Task: estimate the DFT-r2SCAN result for the (Zn_Ga–Ca_Ga) defect complex in monoclinic Ga2O3 (remark: the host may rearrange around Ca_Ga–Zn_Ga(+1)).
Answer: transition level above valence band (+1/0) -0.06 eV

Task: estimate the DFT-r2SCAN result for Y4Pd5Pt (C2/m).
Answer: permittivity at 633 nm (ε1) -3.1 and permittivity at 633 nm (ε2) 14

Q: What does OFR2 give for ScZr3N4 (Cmmm)?
A: The density of states within about 0.2 eV of the Fermi level is 0.293 states/eV per atom.

Q: What does r2SCAN+U give for CrSbO4 (Cmmm) (at 300 K)?
A: The cubic forces at classical thermal displacements percent of harmonic is 13, the four phonon percent of heat carrying phonons scattering is 4 and the tunnelling percent of conductivity is 0.00.

Q: What does DFT-r2SCAN give for the (010) face of AgCdIn2V3O12 (C2/c)?
A: The surface energy is 0.7 J/m2.

Q: What does r2SCAN+rVV10 give for TiMoSe3Te (P3m1)?
A: The lowest optical phonon at the zone centre (negative if imaginary) is 23.69 cm⁻¹.

Task: estimate the DFT-r2SCAN result for OsO4 (C2/c).
Answer: energy of formation -1.0 eV/atom
Measurements on it find a formation enthalpy of -394.1 kJ/mol (yellow, 298 K).

Task: estimate the DFT-r2SCAN result for Fe3Ni2Pd (Cmmm).
Answer: electrons per atom (filled shells, Fe 3d) 6.6, band centre from the Fermi level (filled shells, Fe 3d) -3.01 eV, electrons per atom (filled shells, Ni 3d) 8.8, band centre from the Fermi level (filled shells, Ni 3d) -2.19 eV, electrons per atom (filled shells, Pd 4d) 9.3 and band centre from the Fermi level (filled shells, Pd 4d) -3.89 eV

Task: estimate the r2SCAN+rVV10 result for ordered CdSe0.8S0.2 (P3m1).
Answer: electron density of states mass 0.11 m_e, effective density of conduction states at 300 K 9.4e+17 per cm³, distance to the next conduction band 0.40 eV, hole mass 1.2 m_e, hole density of states mass 1.5 m_e and effective density of valence states at 300 K 4.8e+19 per cm³

Q: What does DFT-r2SCAN give for CaScAl4 (F-43m)?
A: The colour CIELAB (L*) is 83, the colour CIELAB (a*) is -7, the colour CIELAB (b*) is 5 and the colour CIELAB (C*) is 9.

Q: What does DFT-r2SCAN give for LuPaO4 (P4/mmm)?
A: The electrons per atom (filled shells, Lu 5d) is 1.1, the band centre from the valence band top (filled shells, Lu 5d) is -3.31 eV, the electrons per atom (filled shells, Lu 4f) is 14, the band centre from the valence band top (filled shells, Lu 4f) is -2.27 eV, the electrons per atom (filled shells, Pa 6d) is 1.5 and the band centre from the valence band top (filled shells, Pa 6d) is -3.97 eV.

Q: What does DFT-r2SCAN give for ZnGaAlO4 (Imma)?
A: The rms displacement along one axis at 298 K (Zn) is 0.067 Å, the rms displacement along one axis at 298 K (Ga) is 0.059 Å, the rms displacement along one axis at 298 K (Al) is 0.060 Å and the rms displacement along one axis at 298 K (O) is 0.064 Å.

Task: estimate the DFT-r2SCAN result for AlNb3(PO4)6 (R3).
Answer: hole mass (in the ab plane) 7.2 m_e and hole mass (along c) 14 m_e

Q: What does DFT-r2SCAN give for Ca2CoZnC (P4/mmm)?
A: The permittivity at 633 nm (ε1) is 1.7 and the permittivity at 633 nm (ε2) is 16.

Q: What does DFT-r2SCAN give for LaRhAu (Pmma)?
A: The permittivity at 633 nm (ε1) is 9.1 and the permittivity at 633 nm (ε2) is 25.

Q: What does DFT-r2SCAN give for PrZr2F11 (Ibam)?
A: The rms displacement at 298 K (Pr, a) is 0.070 Å, the rms displacement at 298 K (Pr, b) is 0.069 Å, the rms displacement at 298 K (Pr, c) is 0.067 Å, the rms displacement at 298 K (Zr, a) is 0.057 Å, the rms displacement at 298 K (Zr, b) is 0.061 Å and the rms displacement at 298 K (Zr, c) is 0.083 Å.